- Mg₅HfRh₆ in Cmmm, no. 65: DFT (r2SCAN) bare Drude plasma energy 5.44 eV, minimum unscreened plasma energy over polarizations 5.23 eV, energy of the lowest plasmon mode 14.93 eV, LSPR quality factor −ε′/ε″ (λ = 633 nm) 0.21, solar absorptance αs (opaque) 37 %, T_vis of a 10 nm film 29 %
- TiPdP in P6̄2m, no. 189: DFT (r2SCAN) bare Drude plasma energy 2.38 eV, minimum unscreened plasma energy over polarizations 1.96 eV, energy of the lowest plasmon mode 18.41 eV, solar absorptance αs (opaque) 49 %, T_vis of a 10 nm film 22 %, bandwidth of hyperbolic dispersion 0.00 eV
- Sr₂RhGa₇ in P4̄m2, no. 115: DFT (r2SCAN) bare Drude plasma energy 4.72 eV, minimum unscreened plasma energy over polarizations 3.56 eV, energy of the lowest plasmon mode 13.17 eV, LSPR quality factor −ε′/ε″ (λ = 633 nm) 0.00, solar absorptance αs (opaque) 39 %, T_vis of a 10 nm film 18 %
- Cu4Au3Zn4 in Immm: DFT (r2SCAN) bare Drude plasma energy 7.22 eV, minimum unscreened plasma energy over polarizations 6.88 eV, energy of the lowest plasmon mode 12.53 eV, LSPR quality factor −ε′/ε″ (λ = 633 nm) 0.86, solar absorptance αs (opaque) 25 %, T_vis of a 10 nm film 32 %